DFT results

[r2SCAN] CoCu2Al4 in C2/m: min. Cu–1NN distance = 2.560 Å, longest center-to-vertex distance in the Cu coordination polyhedron = 2.775 Å